Computed values

Crystal	Space group	Case	Functional	Mean Fermi velocity [10⁵ m/s]
IrPt2Pd	P4/mmm	fixed CoPt2Pd cell	DFT-LDA	3.261